Simulation summary

Within r2SCAN, monoclinic Ca1 Nb4 O8 Sr2 Te1 (space group P2₁/m) is found to have a total spin moment of 0.00 μB per formula unit.
monoclinic I4 N2 Rb5 (space group P2/m) was studied in r²SCAN+rVV10, where its total magnetic moment per formula unit equals 1.00 μB.
tetragonal Ag1 Ga1 Hg2 Se4 (space group I4̄2m) was studied in r2SCAN, where its net magnetic moment equals 0.00 μB per formula unit.
rhombohedral Ba1 F12 Mn2 Sr1 (space group R3̄m) was studied in LDA (remark: another spin order may be lower), where its total spin moment equals 6.00 μB/formula unit.
Within HSE06, rhombohedral Te2 Tl1 Y1 (space group R3̄m) is found to have a magnetic moment of 0.00 μB per formula unit.
Within r2SCAN, CaB2O4 (space group Ima2) is found to have a net moment of 0.00 μB/formula unit.
Within r²SCAN+rVV10, Sr4Bi2ScInO12 (space group P-1) is found to have a net magnetic moment of 0.00 μB per formula unit.
Within r²SCAN+rVV10, tetragonal Br4 Cl4 Ga1 P1 (space group P4̄m2) is found to have a magnetic moment per formula unit of 0.00 μB.